Simulation summary

Ba4SSe3 [Pmmm] by r2SCAN → lattice parameter along the a axis 4.658 Å, b 6.596 Å, length of lattice vector c 9.325 Å